Simulation summary

Formula & Space group & Case & Theory & Result & experiment \\
\hline
lead hexaselenohypodiphosphate & R-3 & - & r²SCAN+rVV10 & crystal density 5.67 g cm⁻³; decomposition energy (negative if stable) 43 meV per atom; crystal binding energy relative to isolated atoms 3.31 eV/atom & Pb2P2Se6 (monoclinic, P21/c): density = 6.1 g/cm³ (X-ray) \\
V2O3 & C2/c & - & r²SCAN linear response & energy width of the spin-wave dispersion from a linear-response (LR) calculation 173 meV; Weiss temperature from linear-response exchange parameters -76 K; spin-wave speed c from linear-response exchange parameters 26.7 km/s; linear-response MFA antiferromagnetic transition temperature T_N 447 K & V2O3 (R-3c): Curie-Weiss temperature = -600 K (powder, metallic state, below 400 K) \\
SrCuGe & P63/mmc & - & r²SCAN & magnetization M 0.00 μB per atom & - \\
La2NiGa & Amm2 & - & r²SCAN & magnetization M 0.00 μB per atom & - \\
LiBa$_2$PtO$_6$ & Fm-3m & - & r²SCAN & crystal density 7.12 g cm⁻³; crystal binding energy relative to isolated atoms 4.62 eV/atom & - \\
TiNbRu$_2$ & P4/mmm & - & SevenNet-l3i5 (machine-learned potential) & frequency of the lowest Γ-point optical mode (negative values denote imaginary frequencies) -65.90 cm^-1 & - \\
TaMoN & P4/nmm & - & optB86b-vdW & crystal density 13.06 g cm⁻³; decomposition energy (negative if stable) 4 meV per atom; N(E$_F$) 0.25 per eV per atom & - \\
AuSnF$_8$ & C2/c & - & r²SCAN & largest local moment 0.40 μB; saturation magnetic polarisation J$_s$ 0.00 T; lowest energy among non-FM spin configurations, referenced to FM -1 meV per magnetic atom & - \\
InBAlN$_3$ & P2$_1$ & - & GGA-PBEsol & frequency of the lowest Γ-point optical mode (negative values denote imaginary frequencies) 140.9 cm^-1 & - \\
Cs$_2$Ag$_3$BH$_4$ & P3 & - & r²SCAN+rVV10 & magnetization M 0.00 μB per atom & - \\
Ta$_6$MnNi$_2$ & I4/mcm & - & r²SCAN & incompressibility 206 GPa & - \\
VOBr2 & Imm2 & - & GGA-PBE & cell volume per atom 25.4 Å^3/atom & - \\
NiCu$_2$Al$_2$ & R3m & - & SevenNet-l3i5 (machine-learned potential) & frequency of the lowest Γ-point optical mode (negative values denote imaginary frequencies) 69.62 cm^-1 & - \\
Nb$_2$ZrC$_3$ & P-3m1 & - & GGA-PBEsol & crystal density 7.516 g cm⁻³; ⟨d$_{NN}$⟩ 2.248 angstrom; a-axis lattice constant 3.195 angstrom; unit-cell edge length c 7.825 angstrom; Nb-site bond length averaged over the 6 nearest neighbours 2.237 angstrom & - \\
TiO(SeO$_4$) & P2$_1$2$_1$2$_1$ & - & r²SCAN+rVV10 & crystal density 3.54 g cm⁻³; decomposition energy (negative if stable) 33 meV per atom; crystal binding energy relative to isolated atoms 4.90 eV/atom & - \\
RbVSe2 & Fddd & no spin & r²SCAN+rVV10 & theoretical E$_g$ (direct) 0.59 eV & - \\